Simulation summary

wurtzite GaN, complex formed by gallium-site iron and an interstitial hydrogen atom by HSE06 => net spin moment (charge +1) 5 μB, net spin moment (charge 0) 4 μB
P6$_3$/mmc manganese bismuth (10$\bar{1}$0) on top of Fm$\bar{3}$m nickel(110) by r2SCAN+rVV10 => work of separation 2.83 J/m², shortest distance across 2.42 Å, contact potential 0.09 eV
ZnGaAlS4 (I-4) by r2SCAN => largest shear thickness coupling k2 0.7 %, largest clamped film e31f 0.17 C/m², largest harvesting figure 0.37 GPa
rhombohedral B$_6$NbW$_2$ (R$\bar{3}$m, rhombohedral) by r2SCAN => lattice constant a 5.303 Å, lattice constant c 9.919 Å, density 10.84 g/cm³, mean distance to the nearest neighbour 1.949 Å
monoclinic Mo$_2$NdO$_9$Sb (C2/c, monoclinic) by r2SCAN shifted to the HSE06 gap => refractive index at long wavelengths 2.01, electronic permittivity 4.03, refractive index at 589 nm 2.07, birefringence at long wavelengths 0.028, birefringence at 589 nm 0.032, Abbe number 24
monoclinic S$_6$ScSr$_2$U (P2$_1$/c, monoclinic) by r2SCAN => electrons per atom (filled shells, Sc 3d) 1.6, electrons per atom (filled shells, U 6d) 2.7, electrons per atom (filled shells, U 5f) 2.8, band centre from the valence band top (filled shells, U 5f) -0.90 eV, electrons per atom (filled shells, S 3p) 4.8, band centre from the valence band top (filled shells, S 3p) -1.93 eV
monoclinic Ag$_2$LaO$_4$ (C2/c, monoclinic) by r2SCAN => magnetic moment 0.0 μB/atom
BiAsS (Pnma) by PBEsol => density of states within about 0.4 eV of the Fermi level 0.120 states/eV per atom
AgAlSnSe4 (I-4), bands: hse06, direction: fastest, kelvin: 300, field: 100, length: 50 by ensemble Monte Carlo (on r2SCAN's valleys corrected by HSE06) => maximum drift velocity of electrons 1.22 10⁷ cm/s, field at which electrons reach 90% of their maximum velocity 23 kV/cm, field at the electrons' peak velocity 32 kV/cm, fall of the electrons' velocity between the field of its maximum and twice that field 30 %, drift velocity of electrons at 100 kV/cm 0.64 10⁷ cm/s, mean energy of electrons at 100 kV/cm 0.359 eV
triclinic Cl$_{34}$La$_{12}$O (P$\bar{1}$, triclinic) by an estimate of Ce³⁺'s light (r2SCAN+U ΔSCF and a learned potential's force constants, scaled to measurement) => estimated energy of Ce³⁺'s 5d-4f emission 3.16 eV
rhombohedral AlF$_6$Ga (R$\bar{3}$, rhombohedral) by r2SCAN => quadrupole coupling size (Al) 0.396 MHz, highest NQR line (Al) 0.119 MHz, field gradient Vzz (F) 13.3 ×10²¹ V/m², field gradient's asymmetry (F) 0.18
Pm$\bar{3}$m strontium titanate (100)/P4/nmm tin monoxide (001) heterojunction by r2SCAN+rVV10 with HSE06 band edges => valence offset (film less substrate) -1.83 eV, conduction offset (film less substrate) 1.27 eV
orthorhombic AgAuIn$_4$ (Ama2, orthorhombic) by MACE-MPA-0 (machine-learned potential) (remark: doubtful: the cells may differ in a second way, such as a distortion that only some of them made, so their differences needn't come from the stated change) => energy relative to the P-6m2 order -14.75 meV/atom
HfRuSb (F-43m), (110) surface, 17.7 Å film by r2SCAN => density of states within about 0.2 eV of the Fermi level 0.986 states/eV per atom
rhombohedral AlCdSbTe (R3m, rhombohedral), hole transport by HSE06 + SOC => Seebeck coefficient at 600 K (doping 1e+18 per cm³) 503 μV/K, Seebeck coefficient at 600 K (doping 1e+19 per cm³) 313 μV/K, Seebeck coefficient at 600 K (doping 1e+20 per cm³) 161 μV/K, Seebeck coefficient at 600 K (doping 1e+21 per cm³) 55 μV/K
monoclinic O$_7$Rb$_6$Si$_2$ (P2$_1$/c, monoclinic), conduction-band electrons by HSE06 + SOC => Seebeck coefficient at 600 K (doping 1e+18 per cm³) -475 μV/K, Seebeck coefficient at 600 K (doping 1e+19 per cm³) -280 μV/K, Seebeck coefficient at 600 K (doping 1e+20 per cm³) -110 μV/K